First-principles data

monoclinic Cu$_2$CdSnSe$_3$S in Cm, monoclinic, Sn vacancy, under the most favorable growth conditions for the defect by r²SCAN with HSE06 band edges (remark: further charges may be stable) -> formation energy at the VBM for charge state 0 3.15 eV, formation energy at the VBM for charge state -1 4.05 eV, formation energy at the VBM for charge state -2 4.61 eV, formation energy at the VBM for charge state -3 5.83 eV, formation energy at the VBM for charge state -4 6.81 eV
tetragonal MoV$_2$N in P4/nmm, tetragonal by HSE06 hybrid DFT -> cell volume per atom 11.4 A^3/atom
trigonal K$_3$BiAs$_6$Se$_{12}$ in P-3, trigonal by HSE06 hybrid DFT -> theoretical E$_g$^dir 2.08 eV, theoretical band gap including spin-orbit coupling 1.81 eV, theoretical SOC-corrected minimum direct gap 1.81 eV
monoclinic ordered Y$_3$SiTe$_{0.5}$Se$_{1.5}$ in C2/m, monoclinic by r²SCAN+rVV10 -> Te 5p electron count per atom (filled states) 4.5, Te 5p-band center vs. E$_F$ (occupied states) -4.27 eV, Se 4p electron count per atom (filled states) 4.7, Se 4p-band center vs. E$_F$ (occupied states) -4.61 eV